When intermetallic Zr₃Tc₂Au (P4/mmm) is calculated with r²SCAN, the field gradient Vzz (Tc) is 4.78 ×10²¹ V/m², the field gradient's asymmetry (Tc) is 0.00, the quadrupole coupling size (Tc) is 14.9 MHz and the highest NQR line (Tc) is 2.49 MHz.